Formula, Space group, Case, Theory, Remark, Result
Cd₂P₂Sr, No. 164, -, r²SCAN, -, hull distance 0.0 meV per atom; cohesive energy 2.89 eV/atom; volumetric mass density 5.18 g/cm^3
kyawthuite (BiSbO4), C2/c, Sm on Bi's site, r²SCAN with HSE06 band edges, further charges may be stable; 4f levels left out, transition level ε(0/-2) measured from the VBM 4.20 eV; transition level ε(0/-2) measured down from the CBM 0.10 eV
GeScTe₄, No. 36, -, rev-vdW-DF2, -, sliding barrier ΔE_slide 7.86 meV/Å^2
CeLa₃O₆, No. 148, -, r²SCAN+U, -, shortest Ce–O bond length 2.37 Å; shortest La–O bond length 2.37 Å